- Si–Si dimer with H3C– on the left atom and –CH3 on the right under −0.5% applied strain: r²SCAN ΔSCF with a full core hole right-atom Si 2p BE shift 0.28 eV
- +0.5% strained Si surface made up of H-Si-Si-F dimers: VASP (PBE, half hole) right-atom Si 2p BE shift 1.11 eV